Compound	Symmetry	System	Theory	Result
orthorhombic Cs$_{7}$S$_{4}$I$_{8}$	C222, #21	gap: own, wavelength: 589, thickness: 500	r²SCAN+rVV10	computed absorption onset offset E$_{onset}$ − E$_{g}$ 0.64 eV; computed E$_{P}$ at the smallest direct gap 0.00 eV; index of refraction at 589 nm 2.17; refractive-index anisotropy at 589 nm 0.603
orthorhombic ZnSc$_{2}$Se$_{4}$	Pnma, #62	gap: G0W0, wavelength: 589, thickness: 500	an independent-particle absorption spectrum (r²SCAN, shifted to G0W0's gap)	computed absorption onset offset E$_{onset}$ − E$_{g}$ 0.43 eV; index of refraction at 589 nm 2.85; refractive-index anisotropy at 589 nm 0.008